{"formula": "Hf2CaN3", "sg": "No. 194", "case": "wavelength: 633, thickness: 10", "xc": "PBEsol, from the optical spectrum", "plasma energy of the free electrons [eV]": 4.54}
{"formula": "GeBrCl", "sg": "P4mm", "xc": "rev-vdW-DF2", "density [g/cm³]": 3.47}